| crystal | space group | system | experiment | theory | remark | result |
|---|---|---|---|---|---|---|
| Zn₂ScO₆P | C2/c, No. 15 | - | - | r2SCAN meta-GGA | - | average Bader volume per Zn atom 11.1 Å³; average Bader volume per Sc atom 8.4 Å³; average Bader volume per P atom 2.6 Å³; average Bader volume per O atom 13.7 Å³ |
| Sc₃RuC₄ contact on 6H-SiC(0001̄) | - | - | - | r²SCAN with HSE06 band edges | this method failed its lab check | n-type SBH 0.73 eV; p-type SBH 2.18 eV |
| TiAuIn | F-43m | - | - | r2SCAN meta-GGA | - | formation enthalpy -0.38 eV per atom |
| ZnAgCu₂ | P4/mmm, No. 123 | with the lattice vectors of Pd₂AgZn | - | vdW-DF3-opt2 | - | D(E) averaged from about 0.2 eV below to about 0.2 eV above EF 0.310 states/eV per atom; average vF 9.838 10⁵ m/s |
| Rb6AmO6 | R-3 | - | - | r2SCAN meta-GGA | - | mh* (ab plane) 8.5 m0; hole effective mass along c 16 m0 |
| CdCe₂N₂Te₂ | P4₂/nmc, No. 137 | - | - | r2SCAN meta-GGA | - | electric field gradient Vzz at Te -18.8 ×10²¹ V/m²; EFG asymmetry parameter η at the Te site 0.36 |
| Sc₃GeC | Cmcm, No. 63 | - | - | r2SCAN meta-GGA | - | ΔE_hull 49 meV/atom; atomisation energy per atom 5.52 eV per atom; theoretical density 4.15 g/cm³ |
| PdYAs₂ | C2/m, No. 12 | Au_Pd, on 1 of 8 sublattice sites | - | r²SCAN+rVV10 | doubtful: the cells may differ in a second way, such as a distortion that only some of them made, so their differences needn't come from the stated change | D(E) averaged from about 0.4 eV below to about 0.4 eV above EF 0.573 states/eV per atom |
| NpBi₂Cs₂S₆ | C2/m, No. 12 | - | - | r²SCAN+rVV10 | - | electron m* (∥ a) 9.9 m0 |
| rutile stannic oxide | P4₂/mnm, No. 136 | +3.6% uniaxial strain parallel to [001] | unstrained SnO2 (P42/mnm): band gap = 3.5 eV (approximate) | r²SCANh | - | calculated electronic band gap 2.37 eV |
| Rh₂Ba₂Sb | C2/c, No. 15 | - | - | r²SCAN+rVV10 | - | electric field gradient Vzz at Ba -14.0 ×10²¹ V/m²; EFG asymmetry parameter η at the Ba site 0.83; magnitude of the Ba quadrupole coupling constant 80.0 MHz; max. NQR freq. (Ba) 44.4 MHz; electric field gradient Vzz at Rh -6.46 ×10²¹ V/m²; EFG asymmetry parameter η at the Rh site 0.77 |
| Pb5(PO4)3Cl | P63/m | - | - | r2SCAN meta-GGA | has imaginary modes | most negative phonon frequency -36 cm^-1; largest phonon frequency in the Brillouin zone 1084 cm^-1 |
| CeCsS₂ | R3̄m, No. 166 | - | - | r2SCAN meta-GGA | - | max. atomic spin moment ms 0.980 μB |
| AlCdCoRh | F4̄3m, No. 216 | - | - | DFT-LDA | - | D(E) averaged from about 0.2 eV below to about 0.2 eV above EF 0.553 states/eV per atom; average vF 3.946 10⁵ m/s |
| zinc-blende CdTe | F-43m | at 300 K | - | r²SCAN+rVV10 | - | cubic force at classical thermal amplitudes (% of harmonic) 25; Γ_4ph as a percentage of Γ_total for heat-carrying phonons 35; percentage contribution of tunneling to thermal conductivity 2 |
| indium monochloride (InCl) | Pm3̄m, No. 221 | - | - | HSE06 hybrid DFT | - | calculated electronic band gap 1.64 eV |
| half-Heusler ZnNiSb | - | - | - | r2SCAN meta-GGA | - | CIELAB lightness L* 71; a* coordinate in CIELAB color space 3; color parameter b* -17; chroma in the CIE L*a*b* colour space 17 |
| Rh3NiGa2 | P-3m1 | - | - | MACE-MPA-0 (machine-learned potential) | - | bulk modulus K 199 GPa |
| Ti2Pd3 | Cmcm | at 300 K | - | r2SCAN meta-GGA | - | 50% thermal conductivity accumulation frequency 58 cm^-1; 90% thermal conductivity accumulation frequency 208 cm^-1 |
| BiCoY₆Sb | P6̄, No. 174 | - | - | PBEsol+DMFT | - | max. long-lived d moment (PM state) 0.222 μB; max. instantaneous d moment 1.492 μB; mass enhancement factor 1.068 |
| GaFe₈ | I4/mmm, No. 139 | - | - | DFT-LDA | - | D(E) averaged from about 0.2 eV below to about 0.2 eV above EF 1.174 states/eV per atom; electron spin polarization in an energy window around EF -8.64 %; max. atomic spin moment ms 2.207 μB |
| Mn₄MgO₈ | P1̄, No. 2 | - | - | r²SCAN+U | - | electron DOS effective mass 4.8 m0; effective DOS Nc (T = 300 K) 2.6e+20 per cm³; ΔE to next CB (same spin) 0.23 eV; hole effective mass mp* 3.0 m0; density of states effective mass of holes 5.5 m0; effective density of states in the valence band at 300 K 3.3e+20 per cm³ |
| AgTaF6 | P42/mcm | - | - | G0W0+BSE | - | binding energy of the lowest zero-momentum exciton 2.620 eV; photon energy of the first optically allowed exciton resonance 6.466 eV; index of refraction n at a wavelength of 589 nm accounting for electron-hole attraction 1.536 |
| CuAl3As2Se2 | P-4m2 | - | - | r2SCAN meta-GGA | - | F_vib including zero-point energy at 50 K 39 meV/atom; F_vib including zero-point energy at 100 K 36 meV/atom; F_vib including zero-point energy at 200 K 19 meV/atom; F_vib including zero-point energy at 298 K -7 meV/atom; F_vib including zero-point energy at 600 K -129 meV/atom; F_vib including zero-point energy at 1000 K -350 meV/atom |